According to DFT-r2SCAN, Sr2As2O7 (C2/m) has an average net Bader charge per Sr atom of 1.69 e, an average net Bader charge per As atom of 2.87 e and an average net Bader charge per O atom of -1.30 e.
According to DFT-r2SCAN, InPt6Zn (P4/mmm, No. 123) has an average net Bader charge per Pt atom of -0.33 e, an average net Bader charge per Zn atom of 0.81 e and an average net Bader charge per In atom of 1.15 e.